First-principles data

Q: What does r2SCAN+rVV10 give for C16H24Mn2N2O10 in P-1?
A: The magnitude of the Mn quadrupole coupling constant is 46.9 MHz and the highest NQR transition frequency for Mn is 14.1 MHz.

Q: What does DFT-r2SCAN give for SrCo₂In₉ in P6/mmm?
A: The magnitude of the Co quadrupole coupling constant is 16.2 MHz and the highest NQR transition frequency for Co is 3.48 MHz.

Q: What does DFT-r2SCAN give for CsBC3BrF9 in P213?
A: The magnitude of the B quadrupole coupling constant is 1.82 MHz, the highest NQR transition frequency for B is 0.911 MHz, the C-site V_zz is -5.51 ×10²¹ V/m², the η of the EFG at C is 0.01, the Br-site V_zz is 46.0 ×10²¹ V/m² and the η of the EFG at Br is 0.00.

Task: estimate the DFT-r2SCAN result for NbV₂W₂ in R-3m.
Answer: magnitude of the V quadrupole coupling constant 1.04 MHz, highest NQR transition frequency for V 0.222 MHz, W-site V_zz -7.21 ×10²¹ V/m² and η of the EFG at W 0.00

Task: estimate the DFT-r2SCAN result for Sr₂Gd₂Ge₂O in I4/mmm.
Answer: magnitude of the Gd quadrupole coupling constant 370 MHz, highest NQR transition frequency for Gd 187 MHz, Ge-site V_zz -2.32 ×10²¹ V/m², η of the EFG at Ge 0.00, magnitude of the Ge quadrupole coupling constant 11.0 MHz and highest NQR transition frequency for Ge 1.83 MHz

Task: estimate the DFT-r2SCAN result for Zr₄NbNi₄P₄ in I4/m.
Answer: magnitude of the Nb quadrupole coupling constant 39.8 MHz, highest NQR transition frequency for Nb 6.63 MHz, Ni-site V_zz 2.76 ×10²¹ V/m², η of the EFG at Ni 0.02, magnitude of the Ni quadrupole coupling constant 10.8 MHz and highest NQR transition frequency for Ni 5.41 MHz

Task: estimate the DFT-r2SCAN result for Tl2Cu2TiS4 in P42/mcm.
Answer: magnitude of the S quadrupole coupling constant 8.56 MHz and highest NQR transition frequency for S 4.53 MHz

Task: estimate the r2SCAN+U result for SrLaCoO₄ in Cmcm.
Answer: magnitude of the La quadrupole coupling constant 39.2 MHz, highest NQR transition frequency for La 8.35 MHz, Co-site V_zz -0.94 ×10²¹ V/m², η of the EFG at Co 0.18, magnitude of the Co quadrupole coupling constant 9.52 MHz and highest NQR transition frequency for Co 2.03 MHz

Task: estimate the DFT-r2SCAN result for SrMn₂Si₂ in I4/mmm.
Answer: magnitude of the Mn quadrupole coupling constant 8.15 MHz, highest NQR transition frequency for Mn 2.45 MHz, Si-site V_zz 3.67 ×10²¹ V/m² and η of the EFG at Si 0.00

Q: What does DFT-r2SCAN give for Cu₂AsSe₂S in Cmc2₁?
A: The magnitude of the S quadrupole coupling constant is 23.3 MHz and the highest NQR transition frequency for S is 11.8 MHz.

Q: What does DFT-r2SCAN give for ScHfSn₄ in Amm2?
A: The magnitude of the Hf quadrupole coupling constant is 289 MHz and the highest NQR transition frequency for Hf is 62.0 MHz.

Task: estimate the DFT-r2SCAN result for La₂Ti₂O₅S₂ in I4/mmm.
Answer: magnitude of the Ti quadrupole coupling constant 11.6 MHz, highest NQR transition frequency for Ti 2.49 MHz, S-site V_zz 2.55 ×10²¹ V/m², η of the EFG at S 0.00, magnitude of the S quadrupole coupling constant 4.28 MHz and highest NQR transition frequency for S 2.14 MHz